DFT (r2SCAN) gives CaSn7 in Fm-3m an energy above the convex hull of 175 meV atom⁻¹, an atomization energy per atom of 3.14 eV per atom, a density of states at the Fermi energy of 0.36 per eV per atom, a Sommerfeld parameter γ from the bare DOS at E_F of 6.88 mJ/(mol K²), a ρ of 6.69 g cm⁻³ and an energy of formation including the spin-orbit interaction of -0.026 eV per atom.
DFT (r2SCAN) predicts that La3Ru4Si12 in Cmce has an energy above the convex hull of 65 meV atom⁻¹, an atomization energy per atom of 5.51 eV per atom, a density of states at the Fermi energy of 0.24 per eV per atom, a Sommerfeld parameter γ from the bare DOS at E_F of 10.8 mJ/(mol K²) and a ρ of 5.96 g cm⁻³.
DFT (r2SCAN) predicts that TmRhGe in Pnma has an energy above the convex hull of 0.0 meV atom⁻¹, a density of states at the Fermi energy of 0.36 per eV per atom, a Sommerfeld parameter γ from the bare DOS at E_F of 2.55 mJ/(mol K²) and a ρ of 10.58 g cm⁻³.
r2SCAN+rVV10 predicts that Ba3Sr2Mg2Au4 in P-3m1 has an energy above the convex hull of 89 meV atom⁻¹, an atomization energy per atom of 3.20 eV per atom, a density of states at the Fermi energy of 0.59 per eV per atom, a Sommerfeld parameter γ from the bare DOS at E_F of 15.4 mJ/(mol K²), a ρ of 6.24 g cm⁻³ and an energy of formation including the spin-orbit interaction of -0.529 eV per atom.
DFT (r2SCAN) gives PdAu4Zn in C2/m an energy above the convex hull of 53 meV atom⁻¹, an atomization energy per atom of 3.37 eV per atom, a density of states at the Fermi energy of 0.31 per eV per atom, a Sommerfeld parameter γ from the bare DOS at E_F of 4.44 mJ/(mol K²), a ρ of 16.12 g cm⁻³ and an energy of formation including the spin-orbit interaction of -0.160 eV per atom.
DFT (r2SCAN) gives LaNiCu2Ga in Imm2 an energy above the convex hull of 81 meV atom⁻¹, an atomization energy per atom of 4.14 eV per atom, a density of states at the Fermi energy of 0.51 per eV per atom, a Sommerfeld parameter γ from the bare DOS at E_F of 6.05 mJ/(mol K²) and a ρ of 7.64 g cm⁻³.
DFT (r2SCAN) predicts that MgNi4Zn8 in I4/mmm has an energy above the convex hull of 16 meV atom⁻¹, an atomization energy per atom of 2.68 eV per atom, a density of states at the Fermi energy of 0.38 per eV per atom, a Sommerfeld parameter γ from the bare DOS at E_F of 11.6 mJ/(mol K²) and a ρ of 7.47 g cm⁻³.
DFT (r2SCAN) predicts that BaCu4Sb2 in R-3m has an energy above the convex hull of 88 meV atom⁻¹, an atomization energy per atom of 3.55 eV per atom, a density of states at the Fermi energy of 0.34 per eV per atom, a Sommerfeld parameter γ from the bare DOS at E_F of 5.60 mJ/(mol K²), a ρ of 7.34 g cm⁻³ and an energy of formation including the spin-orbit interaction of -0.303 eV per atom.
DFT (r2SCAN) predicts that Hf2NiP2 in P63/mmc has an energy above the convex hull of 0.0 meV atom⁻¹, an atomization energy per atom of 6.12 eV per atom, a density of states at the Fermi energy of 0.14 per eV per atom, a Sommerfeld parameter γ from the bare DOS at E_F of 1.65 mJ/(mol K²), a ρ of 10.21 g cm⁻³ and an energy of formation including the spin-orbit interaction of -1.289 eV per atom.
DFT (r2SCAN) predicts that YRh4O8 in R-3m has an energy above the convex hull of 100 meV atom⁻¹, an atomization energy per atom of 5.14 eV per atom, a density of states at the Fermi energy of 0.08 per eV per atom, a Sommerfeld parameter γ from the bare DOS at E_F of 2.6 mJ/(mol K²) and a ρ of 6.31 g cm⁻³.
DFT (r2SCAN) predicts that AuSb2As in R-3m has an energy above the convex hull of 60 meV atom⁻¹, an atomization energy per atom of 2.83 eV per atom, a density of states at the Fermi energy of 0.43 per eV per atom, a Sommerfeld parameter γ from the bare DOS at E_F of 4.00 mJ/(mol K²), a ρ of 9.07 g cm⁻³ and an energy of formation including the spin-orbit interaction of 0.014 eV per atom.
DFT (r2SCAN) predicts that Ba2Sr3Al5Ge in P-6m2 has an energy above the convex hull of 18 meV atom⁻¹, an atomization energy per atom of 3.23 eV per atom, a density of states at the Fermi energy of 0.26 per eV per atom, a Sommerfeld parameter γ from the bare DOS at E_F of 6.6 mJ/(mol K²) and a ρ of 3.84 g cm⁻³.
DFT (r2SCAN) gives hcp iron (Fe) an energy above the convex hull of 168 meV atom⁻¹, an atomization energy per atom of 4.50 eV per atom, a density of states at the Fermi energy of 1.04 per eV per atom, a Sommerfeld parameter γ from the bare DOS at E_F of 2.44 mJ/(mol K²) and a ρ of 7.62 g cm⁻³. Experiment gives it a density of 8.28 g/cm³ (ϵ (hcp), 300 K, high-pressure phase, extrapolated to zero pressure). Experiment gives Fe (bcc, Im-3m) a cohesive energy of 4.2 eV per atom. Experiment gives Fe (phase not stated) a Sommerfeld coefficient of 5 mJ/(mol K²) (1 to 20 K).
DFT (r2SCAN) gives YZnAl2 in Cmcm an energy above the convex hull of 111 meV atom⁻¹, an atomization energy per atom of 3.59 eV per atom, a density of states at the Fermi energy of 0.60 per eV per atom, a Sommerfeld parameter γ from the bare DOS at E_F of 5.64 mJ/(mol K²) and a ρ of 4.52 g cm⁻³.
DFT (r2SCAN) predicts that Fe3Pd12Al in P4/mmm has an energy above the convex hull of 14 meV atom⁻¹, an atomization energy per atom of 4.44 eV per atom, a density of states at the Fermi energy of 0.49 per eV per atom, a Sommerfeld parameter γ from the bare DOS at E_F of 18.4 mJ/(mol K²) and a ρ of 10.6 g cm⁻³.
DFT (r2SCAN) gives CrRu3 in P63/mmc an energy above the convex hull of 41 meV atom⁻¹, an atomization energy per atom of 5.55 eV per atom, a density of states at the Fermi energy of 0.76 per eV per atom, a Sommerfeld parameter γ from the bare DOS at E_F of 7.20 mJ/(mol K²) and a ρ of 11 g cm⁻³.
DFT (r2SCAN) predicts that Mg3IrAg2 in Cmmm has an energy above the convex hull of 14 meV atom⁻¹, an atomization energy per atom of 3.26 eV per atom, a density of states at the Fermi energy of 0.32 per eV per atom, a Sommerfeld parameter γ from the bare DOS at E_F of 4.50 mJ/(mol K²), a ρ of 7.93 g cm⁻³ and an energy of formation including the spin-orbit interaction of -0.252 eV per atom.
DFT (r2SCAN) predicts that ScZr2Pd in I4/mmm has an energy above the convex hull of 72 meV atom⁻¹, an atomization energy per atom of 5.26 eV per atom, a density of states at the Fermi energy of 1.03 per eV per atom, a Sommerfeld parameter γ from the bare DOS at E_F of 9.68 mJ/(mol K²) and a ρ of 6.72 g cm⁻³.
r2SCAN+rVV10 predicts that LaMg2Bi2 in P-3m1 has an energy above the convex hull of 43 meV atom⁻¹, an atomization energy per atom of 3.23 eV per atom, a density of states at the Fermi energy of 0.50 per eV per atom, a Sommerfeld parameter γ from the bare DOS at E_F of 5.90 mJ/(mol K²), a ρ of 6.60 g cm⁻³ and an energy of formation including the spin-orbit interaction of -0.615 eV per atom.
r2SCAN+rVV10 predicts that KHgBr in P4/nmm has an energy above the convex hull of 125 meV atom⁻¹, an atomization energy per atom of 2.24 eV per atom, a density of states at the Fermi energy of 0.10 per eV per atom, a Sommerfeld parameter γ from the bare DOS at E_F of 0.72 mJ/(mol K²), a ρ of 5.20 g cm⁻³ and an energy of formation including the spin-orbit interaction of -1.177 eV per atom.
DFT (r2SCAN) gives Ca3Pd3Pt in Cmcm an energy above the convex hull of 72 meV atom⁻¹, an atomization energy per atom of 4.18 eV per atom, a density of states at the Fermi energy of 0.42 per eV per atom, a Sommerfeld parameter γ from the bare DOS at E_F of 6.93 mJ/(mol K²), a ρ of 6.91 g cm⁻³ and an energy of formation including the spin-orbit interaction of -0.700 eV per atom.
DFT (r2SCAN) gives FePdCu in C2/m an energy above the convex hull of 73 meV atom⁻¹, an atomization energy per atom of 4.26 eV per atom, a density of states at the Fermi energy of 0.47 per eV per atom, a Sommerfeld parameter γ from the bare DOS at E_F of 3.30 mJ/(mol K²) and a ρ of 9.64 g cm⁻³.
DFT (r2SCAN) gives Ti4Pd in I4/mmm an energy above the convex hull of 39 meV atom⁻¹, an atomization energy per atom of 4.80 eV per atom, a density of states at the Fermi energy of 0.87 per eV per atom, a Sommerfeld parameter γ from the bare DOS at E_F of 10.25 mJ/(mol K²) and a ρ of 5.98 g cm⁻³.
DFT (r2SCAN) predicts that Ti2CO in R3m has an energy above the convex hull of 54 meV atom⁻¹, an atomization energy per atom of 6.86 eV per atom, a density of states at the Fermi energy of 0.18 per eV per atom, a Sommerfeld parameter γ from the bare DOS at E_F of 1.72 mJ/(mol K²) and a ρ of 5.12 g cm⁻³.
DFT (r2SCAN) gives ScCu8In3 in R3m an energy above the convex hull of 5 meV atom⁻¹, an atomization energy per atom of 3.70 eV per atom, a density of states at the Fermi energy of 0.18 per eV per atom, a Sommerfeld parameter γ from the bare DOS at E_F of 5.0 mJ/(mol K²) and a ρ of 8.55 g cm⁻³.
DFT (r2SCAN) gives Ta8NbW2 in C2/m an energy above the convex hull of 6 meV atom⁻¹, an atomization energy per atom of 7.86 eV per atom, a density of states at the Fermi energy of 1.00 per eV per atom, a Sommerfeld parameter γ from the bare DOS at E_F of 25.9 mJ/(mol K²), a ρ of 16.37 g cm⁻³ and an energy of formation including the spin-orbit interaction of -0.041 eV per atom.
DFT (r2SCAN) predicts that VNi2B4 in Immm has an energy above the convex hull of 0.0 meV atom⁻¹, an atomization energy per atom of 6.01 eV per atom, a density of states at the Fermi energy of 0.50 per eV per atom, a Sommerfeld parameter γ from the bare DOS at E_F of 8.26 mJ/(mol K²) and a ρ of 6.38 g cm⁻³.
r2SCAN+rVV10 predicts that NiPtBi in P-3m1 has an energy above the convex hull of 109 meV atom⁻¹, an atomization energy per atom of 4.61 eV per atom, a density of states at the Fermi energy of 0.62 per eV per atom, a Sommerfeld parameter γ from the bare DOS at E_F of 4.38 mJ/(mol K²), a ρ of 13.1 g cm⁻³ and an energy of formation including the spin-orbit interaction of -0.034 eV per atom.
DFT (r2SCAN) gives La2Pt6SnSi in Pmmn an energy above the convex hull of 57 meV atom⁻¹, an atomization energy per atom of 6.01 eV per atom, a density of states at the Fermi energy of 0.53 per eV per atom, a Sommerfeld parameter γ from the bare DOS at E_F of 12.4 mJ/(mol K²), a ρ of 12.7 g cm⁻³ and an energy of formation including the spin-orbit interaction of -0.986 eV per atom.
r2SCAN+rVV10 gives K4Ac3PaS8 in R-3m an energy above the convex hull of 44 meV atom⁻¹, an atomization energy per atom of 4.97 eV per atom, a density of states at the Fermi energy of 0.27 per eV per atom, a Sommerfeld parameter γ from the bare DOS at E_F of 10.1 mJ/(mol K²), a ρ of 4.65 g cm⁻³ and an energy of formation including the spin-orbit interaction of -2.046 eV per atom.
r2SCAN+rVV10 predicts that Tc2O3Br4 in C2/m has an energy above the convex hull of 18 meV atom⁻¹, an atomization energy per atom of 4.08 eV per atom, a density of states at the Fermi energy of 0.11 per eV per atom, a Sommerfeld parameter γ from the bare DOS at E_F of 2.34 mJ/(mol K²) and a ρ of 4.69 g cm⁻³.
DFT (r2SCAN) gives CaLa2In in P4/mmm an energy above the convex hull of 94 meV atom⁻¹, an atomization energy per atom of 3.42 eV per atom, a density of states at the Fermi energy of 0.87 per eV per atom, a Sommerfeld parameter γ from the bare DOS at E_F of 8.20 mJ/(mol K²) and a ρ of 5.44 g cm⁻³.